Formula, Symmetry, Method, Result
HfNi₄S₄, I-42m, DFT-r2SCAN, mass density 6.081 g cm⁻³; average nearest-neighbour interatomic distance 2.221 Å; a-axis lattice constant 5.329 Å; cell parameter along the c axis 10.41 Å; avg. NN distance at the Hf site (4 neighbors) 2.392 Å
AcILiN, R3m, r2SCAN+rVV10 shifted to the HSE06 gap, "calculated onset energy in excess of the band gap E_g 0.68 eV; E_onset (direct absorption, α = 10/μm) 3.52 eV; direct absorption coefficient at 589 nm 0.00 per μm; maximum theoretical PV efficiency for a 0.5-micrometer-thick absorber (direct absorption only) 2.4 %"
BiRhTe, Pmn2₁, DFT-r2SCAN, optical reflectivity R at 450 nm 54 %; optical reflectivity R at 550 nm 53 %; optical reflectivity R at 633 nm 55 %; optical reflectivity R at 650 nm 55 %
BaTe₂(101)/HfSe₃(101), -, r2SCAN+rVV10 with HSE06 band edges, valence band step from HfSe₃ to BaTe₂ 0.50 eV; conduction band step from HfSe₃ to BaTe₂ 0.75 eV